Calculated properties

BaGa$_{2}$As$_{2}$ (P2$_{1}$/c), T = 300 K / r2SCAN+rVV10 / lattice thermal conductivity 2.4 W/(m·K) / κ$_{lat}$ without phonon-isotope scattering 2.4 W/(m·K) / lattice thermal conductivity of a polycrystal with 100 nm grains 1.6 W/(m·K) / lattice thermal diffusivity 1.5 mm²/s / constant-volume heat capacity 1.55 MJ/(m³ K) / heat-capacity-weighted anharmonic linewidth-to-frequency ratio in percent 1.4
TbBS$_{3}$ (Pna2$_{1}$), T = 300 K / r2SCAN / lattice thermal conductivity 2.0 W/(m·K) / κ$_{lat}$ without phonon-isotope scattering 2.0 W/(m·K) / lattice thermal conductivity of a polycrystal with 100 nm grains 1.4 W/(m·K) / lattice thermal diffusivity 1.2 mm²/s / constant-volume heat capacity 1.76 MJ/(m³ K) / heat-capacity-weighted anharmonic linewidth-to-frequency ratio in percent 2.2
SrPd(SeO$_{3}$)$_{2}$ (C2/c), T = 600 K / r2SCAN / lattice contribution to the thermal conductivity parallel to a 0.93 W/(m·K) / κ$_{L}$ along b 1.8 W/(m·K) / lattice thermal conductivity κ$_{l}$ in the c direction 1.4 W/(m·K)
LaTeCl (P4/nmm), at 600 K / r2SCAN+rVV10 / lattice thermal conductivity 2.1 W/(m·K) / κ$_{lat}$ without phonon-isotope scattering 2.1 W/(m·K) / lattice thermal conductivity of a polycrystal with 100 nm grains 1.8 W/(m·K) / lattice thermal diffusivity 1.4 mm²/s / constant-volume heat capacity 1.45 MJ/(m³ K) / heat-capacity-weighted anharmonic linewidth-to-frequency ratio in percent 3.7
CoMn$_{3}$O$_{8}$ (R$\bar{3}$m), T = 300 K / r2SCAN+U+rVV10 / lattice thermal conductivity 100 W/(m·K) / κ$_{lat}$ without phonon-isotope scattering 100 W/(m·K) / lattice thermal conductivity of a polycrystal with 100 nm grains 49 W/(m·K) / lattice thermal diffusivity 38 mm²/s / constant-volume heat capacity 2.73 MJ/(m³ K) / heat-capacity-weighted anharmonic linewidth-to-frequency ratio in percent 0.32
Hf2TiNi2Pd2As4 (Pm), at 600 K / r2SCAN (remark: metallic, and in good metals electrons carry most of the heat; the lattice part leaves out scattering by electrons, so may be too high) / lattice contribution to the thermal conductivity parallel to a 1.8 W/(m·K) / κ$_{L}$ along b 2.5 W/(m·K) / lattice thermal conductivity κ$_{l}$ in the c direction 2.2 W/(m·K)
LaV(PO$_{4}$)$_{2}$ (C2), T = 600 K / r2SCAN+U / lattice thermal conductivity 1.8 W/(m·K) / κ$_{lat}$ without phonon-isotope scattering 1.8 W/(m·K) / lattice thermal conductivity of a polycrystal with 100 nm grains 1.7 W/(m·K) / lattice thermal diffusivity 0.64 mm²/s / constant-volume heat capacity 2.85 MJ/(m³ K) / heat-capacity-weighted anharmonic linewidth-to-frequency ratio in percent 5.6
Na$_{2}$Te$_{2}$O$_{7}$ (Imma), T = 300 K / r2SCAN / lattice thermal conductivity 2.9 W/(m·K) / κ$_{lat}$ without phonon-isotope scattering 2.9 W/(m·K) / lattice thermal conductivity of a polycrystal with 100 nm grains 2.3 W/(m·K) / lattice thermal diffusivity 1.1 mm²/s / constant-volume heat capacity 2.54 MJ/(m³ K) / heat-capacity-weighted anharmonic linewidth-to-frequency ratio in percent 3.4
Li$_{2}$O (P4$_{2}$/mnm), T = 600 K / r2SCAN / lattice thermal conductivity 9.5 W/(m·K) / κ$_{lat}$ without phonon-isotope scattering 9.6 W/(m·K) / lattice thermal conductivity of a polycrystal with 100 nm grains 8.6 W/(m·K) / lattice thermal diffusivity 2.4 mm²/s / constant-volume heat capacity 4.02 MJ/(m³ K) / heat-capacity-weighted anharmonic linewidth-to-frequency ratio in percent 4.2
YRhO3 (Pnma), at 600 K / r2SCAN / lattice contribution to the thermal conductivity parallel to a 3.4 W/(m·K) / κ$_{L}$ along b 2.4 W/(m·K) / lattice thermal conductivity κ$_{l}$ in the c direction 2.1 W/(m·K)
La2ZnO4 (Pnma), at 600 K / r2SCAN / lattice contribution to the thermal conductivity parallel to a 2.1 W/(m·K) / κ$_{L}$ along b 2.3 W/(m·K) / lattice thermal conductivity κ$_{l}$ in the c direction 1.5 W/(m·K)
Sr$_{2}$NdBiO$_{6}$ (P2$_{1}$/c), T = 300 K / r2SCAN / lattice thermal conductivity 2.5 W/(m·K) / κ$_{lat}$ without phonon-isotope scattering 2.5 W/(m·K) / lattice thermal conductivity of a polycrystal with 100 nm grains 1.9 W/(m·K) / lattice thermal diffusivity 1.1 mm²/s / constant-volume heat capacity 2.24 MJ/(m³ K) / heat-capacity-weighted anharmonic linewidth-to-frequency ratio in percent 3.7